DFT results

When NaBaSbO₃ (P6₃, no. 173) is calculated with PBE, the total spin moment is 0.00 μB/formula unit.
When Au₄GaSn₃Sb (R3m, no. 160) is calculated with r²SCAN+rVV10, the total spin moment is 0.00 μB/formula unit.